Simulation summary

Task: estimate the DFT (r2SCAN) result for Sc₄PdPt₂Zn (R-3m).
Answer: Δ_SC 0.14 meV, relative spread of SC gap values 77 %, superconducting London penetration depth 51 nm, coherence length 500 nm, electronic specific heat coefficient γ including electron-phonon enhancement 17 mJ/(K² mol of formula units) and total DOS at the Fermi level (both spins) 0.59 per eV per atom